r2SCAN+U gives InV₇O₁₈ (R32, no. 155) (remark: the magnetic order is undecided) a magnetic moment per formula unit of 2.00 μB. r2SCAN+U gives BiFe3O6 (Pna21) a magnetic moment per formula unit of 0.00 μB. r²SCAN predicts that ScTi₂InC (P4/mmm, no. 123) has a magnetic moment per formula unit of 0.00 μB. r²SCAN gives Y₅Cu₂Al (I4/mcm, no. 140) a magnetic moment per formula unit of 1.0 μB. r2SCAN+U predicts that γ-MnO₂ (C2/m, no. 12) has a magnetic moment per formula unit of 1.00 μB. rev-vdW-DF2 predicts that ThOBr2 (P63/mmc) has a magnetic moment per formula unit of 0.00 μB. r²SCAN predicts that YAl7N8 (Cm) has a magnetic moment per formula unit of 0.00 μB. r²SCAN predicts that Li₃SbS₃ (R3m, no. 160) has a magnetic moment per formula unit of 0.00 μB. r²SCAN gives Sc₇Ni₂Te₂ (Imm2, no. 44) (remark: the magnetic order is undecided) a magnetic moment per formula unit of 0.76 μB. r²SCAN gives Co4Sn5 (C2/m) (remark: the magnetic order is undecided) a magnetic moment per formula unit of 7.03 μB. r²SCAN gives LiVW₂O₉ (P3̄m1, no. 164) a magnetic moment per formula unit of 0.00 μB. r2SCAN+rVV10 gives BaAg₂TiTe₄ (I4̄2m, no. 121) a magnetic moment per formula unit of 0.00 μB.